DFT-PBEsol gives Nb2Ge3C5 (space group No. 160) a volume of the conventional unit cell (hexagonal axes) of 385.9 Å³ and a number of formula units Z of 3. DFT-r2SCAN predicts that Pd5IrTe4 (space group No. 5) has a cell volume of 425.6 Å³ and a number of formula units Z of 2. DFT-r2SCAN gives Sc2Sn (space group Pnma) a volume of the conventional unit cell of 275.8 Å³ and a number of atoms in the cell of 12. DFT-r2SCAN gives FeCo2Ni3P3 (space group No. 38) a unit cell volume of 191.9 Å³, a number of formula units Z of 2 and a volume per atom of 10.66 Å³. SevenNet-0 (machine-learned potential) predicts that RuIrNiSi6 (space group No. 107) has a volume of the conventional unit cell of 260.8 Å³ and a number of atoms in the cell of 18. DFT-r2SCAN gives K2HF (space group No. 166) a cell volume (hexagonal axes) of 244.6 Å³, a number of formula units Z of 3 and a volume per atom of 20.38 Å³. r2SCAN+U+rVV10 gives Tl2CoCl2F2 (space group No. 12) a cell volume V of 297.5 Å³ and a number of atoms in the cell of 14. DFT (LDA) predicts that chalcopyrite AgGaS2 has a cell volume (Z = 4) of 330.3 Å³ and a volume per atom of 20.65 Å³.